Compound; Space group; Theory; Remark; Net magnetic moment [μB per formula unit]
tetragonal Cu3GdO8Pb2Sr2; #123; r2SCAN; -; 0.00
orthorhombic BC2MoNb2; #63; r2SCAN; -; 0.00
tetragonal Cu2FeMnTe4; #111; PBEsol+SOC; not the ground state; 5.12
monoclinic Ag2O5S2; #11; r²SCAN+rVV10; -; 0.00
monoclinic O3PbTe; #14; r²SCAN+rVV10; -; 0.00
cubic CrNi4Zr; #216; r2SCAN; -; 0.00
monoclinic N8Si5Sr2; #9; r2SCAN; -; 0.00
trigonal O6RuSrTe; #163; r2SCAN; another spin order may be lower; 2.00
monoclinic Ca8O31Ta16; #8; r2SCAN; -; 0.00
LaIn(BO3)2; R-3; r²SCAN+U; -; 0.00
monoclinic CuFeO12V4; #5; PBE+U; other calculations of this phase find no net moment; 5.00
rhombohedral Cs12O3Te2; #166; r²SCAN+rVV10; -; 0.00
tetragonal CuDy2Ga; #123; PBEsol+SOC; not the ground state; 9.24
trigonal Ge2Se3; #162; optB86b-vdW; -; 0.00
(CF4)(ClF); Pm; rev-vdW-DF2; -; 0.00
rhombohedral AlBiCu2O6; #146; r2SCAN; another spin order may be lower; 2.02
skutterudite LaP12Ru4; -; revTPSS; -; 0.00
hexagonal BaCaIn6O12Sr; #174; r2SCAN; -; 0.00
tetragonal Ti2VZn; #123; r2SCAN; -; 0.00
Cs2MnCoI6; P-3m1; PBE; another spin order may be lower; 2.0
NdAsSe; Pnma; r2SCAN; 4f moments left out; 0.00
orthorhombic Hf3O8V; #71; LDA; another spin order may be lower; 1.00
orthorhombic AgCsF6Fe; #62; r²SCAN+U; -; 0.00
orthorhombic FKO2Ti; #63; r²SCAN+rVV10; -; 0.00